Simulation summary

Formula, Symmetry, experiment, Functional, Result
NiAs-type cobalt monoantimonide (CoSb), "P6_3/mmc, #194", "density = 8.8 g/cm³ (hexagonal, 298 K), formation enthalpy = -41.8 kJ/mol (γ)", DFT-r2SCAN, energy above hull 68 meV/atom; states at Fermi level 0.49 per eV per atom; unenhanced Sommerfeld coefficient 2.30 mJ/(mol K²); density 8.97 g/cm³; formation energy with spin-orbit coupling -0.023 eV/atom
La8Zn, "I4/mmm, #139", -, DFT-r2SCAN, energy above hull 82 meV/atom; cohesive energy 3.66 eV/atom; states at Fermi level 1.38 per eV per atom; unenhanced Sommerfeld coefficient 29.25 mJ/(mol K²); density 6.43 g/cm³
Pd7Cu2, "P-31m, #162", -, DFT-r2SCAN, energy above hull 13 meV/atom; cohesive energy 4.10 eV/atom; states at Fermi level 1.26 per eV per atom; unenhanced Sommerfeld coefficient 26.73 mJ/(mol K²); density 11.29 g/cm³
Sr3Ga4, "Immm, #71", -, DFT-r2SCAN, energy above hull 13 meV/atom; cohesive energy 2.92 eV/atom; states at Fermi level 0.59 per eV per atom; unenhanced Sommerfeld coefficient 9.80 mJ/(mol K²); density 4.46 g/cm³